First-principles data

DFT (r2SCAN) run on wurtzite ZnO (P63mc), Li on Zn's site next to Sn on Zn's site finished: lowest energy found relative to the nearest pair (charge +1, 4.56 Å apart) = 0.31 eV